Computed values

hybrid DFT (HSE06) predicts that Ba2HfSe4 in I4/mmm (+1.5% biaxial strain in the (001) plane) has a strain normal to the (001) plane of -0.835 %.
MACE-MPA-0 (machine-learned potential) predicts that Al2In2P3As in P3m1 has a lowest optical phonon at the zone centre (negative if imaginary) of 49.77 cm⁻¹.
r²SCAN+rVV10 gives Na2BaCaCl6 in R3 a nearest neighbours (Na–Cl) of 2.70 Å, a nearest neighbours (Ca–Cl) of 2.74 Å and a nearest neighbours (Ba–Cl) of 3.01 Å.
r²SCAN+rVV10 gives C$_{16}$H$_{38}$N$_4$O$_4$ in P-1, triclinic an electron mass (at 3° from a) of 1.2 m_e, an electron mass (at 23° from the normal to the ac plane) of 8.3 m_e and an electron mass (at 3° from [01−1]) of 13 m_e.